Calculated properties

Calculations on monoclinic C5H5ClCuN3O2 [P21/c, No. 14] with r2SCAN+rVV10 yield a modulus of the chlorine nuclear quadrupole coupling e²Qq/h of 11.2 MHz and a highest Cl NQR frequency of 6.29 MHz.
Calculations on Ni2TaGa [P63/mmc] with r2SCAN yield a net spin magnetisation including spin-orbit coupling of 0.19 μB per formula unit.
With r2SCAN, we obtain for tetragonal AlAsOV [P4/nmm, No. 129] an enthalpy of formation of -1.16 eV per atom.
With r2SCAN+rVV10 with HSE06 band edges, we obtain for wurtz-stannite Cu2ZnSiS4(010) on an orthorhombic Sr3As4(010) substrate a valence band discontinuity ΔE_v (positive if higher in Cu2ZnSiS4) of -1.24 eV and a conduction band discontinuity ΔE_c (positive if higher in Cu2ZnSiS4) of 0.330 eV.